[the study of a defect in HSE06 (with r2SCAN's lattice and size correction)] AgCu3I4 (Pmn2_1), point defect H_i: donor level below the CBM (HSE06) = 2.20 eV, HSE06 acceptor ionisation energy of the defect, measured from the top of the valence band = 0.83 eV, min(E_T − E_V, E_C − E_T) for the deepest defect level in HSE06 = 0.83 eV, HSE06 formation energy of H_i⁺ at the VBM (H2 gas reference) = 1.78 eV
[HSE06] ScHf3N2 (P-3m1): density of electronic states g(E) within roughly 0.4 eV on either side of the Fermi level = 0.519 states/eV per atom
[HSE06] La3InO6 (Cmc2_1): calculated bandgap = 4.3 eV
[r2SCAN+rVV10] Pnma Sr3SiO(100) on P41212 SiO2(100): minimum distance across the interface d_min = 2.29 Å